Simulation summary

With HSE06, we obtain for Cs1 Cu1 H6 Pt1 (P312) a theoretical E_gap of 2.42 eV.
With r2SCAN, we obtain for Ga4 Rh5 Sc1 (P4/mmm) an occupation n_3d per Sc atom of 1.8, a normalized first moment of the occupied Sc 3d projected density of states about EF of -3.08 eV, an occupation n_4d per Rh atom of 8.4, a normalized first moment of the occupied Rh 4d projected density of states about EF of -3.19 eV, an occupation n_4s per Ga atom of 1.0 and a normalized first moment of the occupied Ga 4s projected density of states about EF of -8.13 eV.
With r2SCAN, we obtain for Ca5Bi6O8Br12 (Immm) an electric field gradient Vzz at O of -4.93 ×10²¹ V/m², an electric field gradient asymmetry η at the oxygen nucleus of 0.55, a magnitude of e²qQ/h at the O site of 3.05 MHz and a highest-frequency O NQR line of 0.869 MHz.
Calculations on In4 La1 Rh2 Sr1 (Amm2) with r2SCAN yield a magnitude of e²qQ/h at the La site of 32.4 MHz and a highest-frequency La NQR line of 6.84 MHz.
Calculations on ordered Cd0.2Hg0.2Zn0.6Se (R3m) with HSE06 yield a theoretical direct band gap of 1.190 eV.
With r2SCAN, we obtain for Al2 Co1 Zr6 (P-62m) a bulk modulus of 109 GPa.
Calculations on Cr1 N6 Na3 Np2 (C2/m) with r2SCAN yield an abs(m_spin) on Cr (SOC) of 2.43 Bohr magnetons, an abs(m_spin) on Np (SOC) of 1.17 Bohr magnetons and a spin contribution to the total magnetic moment with SOC of 4.87 μB per formula unit.
With HSE06, we obtain for ordered SrGe0.75Si0.25 (Pmm2) a theoretical E_gap of 0.00 eV.